Calculated properties

r2SCAN gives monoclinic Li2NdTmSe4 (#10) (remark: 4f levels left out) an energy above the ground-state hull of 9 meV/atom and a crystallographic density D_x of 5.63 g/cm3.
r2SCAN predicts that tetragonal LaRhCuGa2 (#129) has a mean Bader effective charge Q_B of La of 1.58 e, a mean Bader effective charge Q_B of Rh of -1.16 e, a mean Bader effective charge Q_B of Cu of -0.43 e and a mean Bader effective charge Q_B of Ga of 0.01 e.